Calculated properties

Q: What does DFT (PBEsol) give for Zn₆S₂Se₃Te (P3m1)?
A: The conventional cell volume (12 atoms) is 265.5 Å³.

Task: estimate the rSCAN result for MgPd2Ag (Fm-3m).
Answer: cell volume V (16 atoms) 254.4 Å³ and volume per atom 15.90 Å³

Task: estimate the r²SCAN+rVV10 result for CaNiBi (P6₃/mmc).
Answer: volume of the unit cell 142.0 Å³ and number of atoms in the cell 6

Q: What does r2SCAN meta-GGA give for Al₄In₂N₅As (P1)?
A: The cell volume is 161.7 Å³, the number of formula units Z is 1 and the volume per atom is 13.48 Å³.